DFT results

C$_{22}$H$_{18}$CoN$_2$O$_{10}$ (P$\bar{1}$, triclinic)
functional: r2SCAN+rVV10
unit-cell volume (53 atoms): 471.7 Å³

Ga4AsP3 (P-43m)
functional: DFT (PBEsol)
unit cell volume: 165.7 Å³
number of formula units Z: 1